Computed values

| Crystal | Symmetry | Theory | Result |
|---|---|---|---|
| Sr3In8Al3 | Immm | r²SCAN | electrons per atom (filled shells, In 5s) 1.2; band centre from the Fermi level (filled shells, In 5s) -5.69 eV; electrons per atom (filled shells, In 5p) 2.3; band centre from the Fermi level (filled shells, In 5p) -2.92 eV; electrons per atom (filled shells, Al 3p) 2.1; band centre from the Fermi level (filled shells, Al 3p) -3.28 eV |
| Y12Co5In | Immm | r²SCAN | electrons per atom (filled shells, Y 4d) 2.1; band centre from the Fermi level (filled shells, Y 4d) -1.42 eV; electrons per atom (filled shells, Co 3d) 7.9; band centre from the Fermi level (filled shells, Co 3d) -1.90 eV; electrons per atom (filled shells, In 5s) 1.2; band centre from the Fermi level (filled shells, In 5s) -5.55 eV |
| Li₃MnN₂ | Cmcm | r²SCAN | electrons per atom (filled shells, Mn 3d) 5.5; band centre from the Fermi level (filled shells, Mn 3d) -2.92 eV; electrons per atom (filled shells, N 2p) 4.4; band centre from the Fermi level (filled shells, N 2p) -4.25 eV |
| Sr2YBiO6 | R-3 | r²SCAN | electrons per atom (filled shells, O 2p) 5.1; band centre from the valence band top (filled shells, O 2p) -1.29 eV |
| AcOCl | P4/nmm | r²SCAN | electrons per atom (filled shells, Ac 6d) 1.1; band centre from the valence band top (filled shells, Ac 6d) -1.76 eV; electrons per atom (filled shells, Ac 5f) 0.4; band centre from the valence band top (filled shells, Ac 5f) -1.22 eV; electrons per atom (filled shells, O 2p) 4.7; band centre from the valence band top (filled shells, O 2p) -0.85 eV |
| Y₄Ni₃Bi₈ | P4̄m2 | r²SCAN+rVV10 | electrons per atom (filled shells, Y 4d) 2.1; band centre from the Fermi level (filled shells, Y 4d) -2.40 eV; electrons per atom (filled shells, Ni 3d) 9.0; band centre from the Fermi level (filled shells, Ni 3d) -1.71 eV; electrons per atom (filled shells, Bi 6s) 1.7; band centre from the Fermi level (filled shells, Bi 6s) -11.14 eV |
| C4H4CuN2O4Re | P21/c | r²SCAN+rVV10 | electrons per atom (filled shells, Cu 3d) 9.6; band centre from the valence band top (filled shells, Cu 3d) -0.93 eV; electrons per atom (filled shells, Re 5d) 3.9; band centre from the valence band top (filled shells, Re 5d) -6.49 eV; electrons per atom (filled shells, C 2p) 2.4; band centre from the valence band top (filled shells, C 2p) -6.22 eV |
| BaMg4Pd2 | P42/mnm | r²SCAN | electrons per atom (filled shells, Ba 5p) 6.0; band centre from the Fermi level (filled shells, Ba 5p) -13.69 eV; electrons per atom (filled shells, Pd 4d) 9.7; band centre from the Fermi level (filled shells, Pd 4d) -2.94 eV |
| ZrCuSn2 | P4/nmm | r²SCAN | electrons per atom (filled shells, Zr 4d) 3.3; band centre from the Fermi level (filled shells, Zr 4d) -2.04 eV; electrons per atom (filled shells, Cu 3d) 9.7; band centre from the Fermi level (filled shells, Cu 3d) -3.30 eV; electrons per atom (filled shells, Sn 5s) 1.4; band centre from the Fermi level (filled shells, Sn 5s) -7.69 eV |
| Cr₂FeRhN | Pmm2 | r²SCAN | electrons per atom (filled shells, Cr 3d) 4.8; band centre from the Fermi level (filled shells, Cr 3d) -2.24 eV; electrons per atom (filled shells, Fe 3d) 6.4; band centre from the Fermi level (filled shells, Fe 3d) -3.66 eV; electrons per atom (filled shells, Rh 4d) 8.4; band centre from the Fermi level (filled shells, Rh 4d) -2.47 eV |
| LiNb₄O₆ | Pmmm | r²SCAN | electrons per atom (filled shells, Nb 4d) 3.3; band centre from the Fermi level (filled shells, Nb 4d) -3.72 eV; electrons per atom (filled shells, O 2p) 4.9; band centre from the Fermi level (filled shells, O 2p) -5.50 eV |
| Sr₂As₂S₅ | Pca2₁ | r²SCAN | electrons per atom (filled shells, As 4s) 1.7; band centre from the valence band top (filled shells, As 4s) -10.68 eV; electrons per atom (filled shells, As 4p) 2.8; electrons per atom (filled shells, S 3p) 4.8; band centre from the valence band top (filled shells, S 3p) -2.46 eV |
| Pr₆Fe₁₃Pb | I4/mcm | r²SCAN | electrons per atom (filled shells, Pb 6p) 3.1; band centre from the Fermi level (filled shells, Pb 6p) -1.74 eV |
| C₄H₁₂AgCsN₂O₈S₄ | C2/c | r²SCAN+rVV10 | electrons per atom (filled shells, Cs 5p) 6.0; band centre from the valence band top (filled shells, Cs 5p) -6.60 eV; electrons per atom (filled shells, Ag 4d) 9.8; band centre from the valence band top (filled shells, Ag 4d) -1.69 eV; electrons per atom (filled shells, C 2p) 3.4; band centre from the valence band top (filled shells, C 2p) -5.09 eV |
| Au₆InSn | P4/mmm | r²SCAN | electrons per atom (filled shells, Sn 5s) 1.7; band centre from the Fermi level (filled shells, Sn 5s) -7.36 eV; electrons per atom (filled shells, Sn 5p) 2.9; band centre from the Fermi level (filled shells, Sn 5p) -4.12 eV |
| SrAg2Sn2 | P4/nmm | r²SCAN | electrons per atom (filled shells, Ag 4d) 9.8; band centre from the Fermi level (filled shells, Ag 4d) -5.12 eV; electrons per atom (filled shells, Sn 5s) 1.6; band centre from the Fermi level (filled shells, Sn 5s) -7.26 eV; electrons per atom (filled shells, Sn 5p) 3.3; band centre from the Fermi level (filled shells, Sn 5p) -2.42 eV |
| Nd₂GeB₂O₈ | Pbcn | r²SCAN | electrons per atom (filled shells, Nd 5d) 1.1; band centre from the valence band top (filled shells, Nd 5d) -2.47 eV; electrons per atom (filled shells, Ge 4s) 0.6; band centre from the valence band top (filled shells, Ge 4s) -7.12 eV; electrons per atom (filled shells, Ge 4p) 1.0; band centre from the valence band top (filled shells, Ge 4p) -3.91 eV |
| C₁₃H₁₃ClN₂O | P1̄ | r²SCAN+rVV10 | electrons per atom (filled shells, C 2p) 2.7; band centre from the valence band top (filled shells, C 2p) -5.17 eV; electrons per atom (filled shells, H 1s) 0.6; band centre from the valence band top (filled shells, H 1s) -6.50 eV; electrons per atom (filled shells, O 2p) 5.0; band centre from the valence band top (filled shells, O 2p) -4.46 eV |
| Y₂Ir₂In₃ | C2/m | r²SCAN | electrons per atom (filled shells, In 5p) 2.2; band centre from the Fermi level (filled shells, In 5p) -3.21 eV |
| Sr2Ni5Ge4 | Fmmm | r²SCAN | electrons per atom (filled shells, Ni 3d) 8.9; band centre from the Fermi level (filled shells, Ni 3d) -2.05 eV; electrons per atom (filled shells, Ge 4s) 1.6; band centre from the Fermi level (filled shells, Ge 4s) -9.16 eV; electrons per atom (filled shells, Ge 4p) 3.2; band centre from the Fermi level (filled shells, Ge 4p) -3.49 eV |
| Mg2Cu6As5 | I4/mmm | r²SCAN | electrons per atom (filled shells, Cu 3d) 9.7; band centre from the Fermi level (filled shells, Cu 3d) -3.30 eV; electrons per atom (filled shells, As 4s) 1.8; band centre from the Fermi level (filled shells, As 4s) -11.50 eV; electrons per atom (filled shells, As 4p) 4.2; band centre from the Fermi level (filled shells, As 4p) -3.96 eV |
| Sr₂Rh₄GeBi₃ | P4̄m2 | r²SCAN | electrons per atom (filled shells, Bi 6s) 1.7; band centre from the Fermi level (filled shells, Bi 6s) -11.63 eV; electrons per atom (filled shells, Bi 6p) 3.5; band centre from the Fermi level (filled shells, Bi 6p) -3.50 eV |
| TaNbMnB4 | Imm2 | r²SCAN | electrons per atom (filled shells, Ta 5d) 4.0; band centre from the Fermi level (filled shells, Ta 5d) -3.65 eV; electrons per atom (filled shells, Nb 4d) 4.1; band centre from the Fermi level (filled shells, Nb 4d) -4.46 eV; electrons per atom (filled shells, Mn 3d) 5.7; band centre from the Fermi level (filled shells, Mn 3d) -2.82 eV |
| BaAu2In3 | C2/m | r²SCAN | electrons per atom (filled shells, Ba 5p) 6.0; band centre from the Fermi level (filled shells, Ba 5p) -13.78 eV; electrons per atom (filled shells, Au 5d) 9.7; band centre from the Fermi level (filled shells, Au 5d) -4.72 eV; electrons per atom (filled shells, In 5s) 1.3; band centre from the Fermi level (filled shells, In 5s) -5.36 eV |
| LaRhPO | P4/nmm | r²SCAN | electrons per atom (filled shells, P 3p) 3.5; band centre from the Fermi level (filled shells, P 3p) -4.56 eV; electrons per atom (filled shells, O 2p) 4.7; band centre from the Fermi level (filled shells, O 2p) -4.23 eV |
| Mn₄Au₂CN | P3̄m1 | r²SCAN | electrons per atom (filled shells, N 2p) 4.5; band centre from the Fermi level (filled shells, N 2p) -5.36 eV |
| Ni2AgGa2 | P4/mbm | r²SCAN | electrons per atom (filled shells, Ga 4p) 2.5; band centre from the Fermi level (filled shells, Ga 4p) -4.13 eV |
| C₁₃H₉Cl₂N₅OS₂ | P1̄ | r²SCAN+rVV10 | electrons per atom (filled shells, N 2p) 3.4; band centre from the valence band top (filled shells, N 2p) -3.95 eV; electrons per atom (filled shells, S 3p) 3.8; band centre from the valence band top (filled shells, S 3p) -3.32 eV; electrons per atom (filled shells, Cl 3p) 5.1; band centre from the valence band top (filled shells, Cl 3p) -3.14 eV |
| Sc₄FeAu₃ | P4/mmm | r²SCAN | electrons per atom (filled shells, Sc 3d) 1.9; band centre from the Fermi level (filled shells, Sc 3d) -2.09 eV; electrons per atom (filled shells, Fe 3d) 6.9; band centre from the Fermi level (filled shells, Fe 3d) -1.91 eV; electrons per atom (filled shells, Au 5d) 9.6; band centre from the Fermi level (filled shells, Au 5d) -5.23 eV |
| K₃TlPa₂Se₆ | C2/m | r²SCAN+rVV10 | electrons per atom (filled shells, Pa 5f) 1.8; band centre from the valence band top (filled shells, Pa 5f) -0.96 eV; electrons per atom (filled shells, Se 4p) 4.6; band centre from the valence band top (filled shells, Se 4p) -2.85 eV |
| CsNa₂Cd₂F₇ | I4/mmm | r²SCAN | electrons per atom (filled shells, Cs 5p) 6.0; band centre from the valence band top (filled shells, Cs 5p) -5.30 eV; electrons per atom (filled shells, Cd 4d) 9.9; band centre from the valence band top (filled shells, Cd 4d) -5.22 eV; electrons per atom (filled shells, F 2p) 5.8; band centre from the valence band top (filled shells, F 2p) -1.81 eV |
| Pt₂SnBi₃ | Pm | r²SCAN+rVV10 | electrons per atom (filled shells, Pt 5d) 9.0; band centre from the Fermi level (filled shells, Pt 5d) -3.70 eV; electrons per atom (filled shells, Sn 5s) 1.6; band centre from the Fermi level (filled shells, Sn 5s) -7.24 eV; electrons per atom (filled shells, Sn 5p) 2.5; band centre from the Fermi level (filled shells, Sn 5p) -3.02 eV |